Simulation summary

Hf4AlSi [I422] by r2SCAN meta-GGA → L* value 73, CIELAB a* 2, CIE b* -2, C* 3
LaPd2Zn2 [C2/m] by r2SCAN meta-GGA → L* value 78, CIELAB a* 8, CIE b* 6, C* 10
Sc4MgAgAl2 [R-3m] by r2SCAN meta-GGA → L* value 79, CIELAB a* -1, CIE b* 4, C* 4
AgZnAl14 [Amm2] by r2SCAN meta-GGA → L* value 96, CIELAB a* 0.00, CIE b* 0.00, C* 1
ZrNi4Al [F-43m] by r2SCAN meta-GGA → L* value 77, CIELAB a* 3, CIE b* -4, C* 5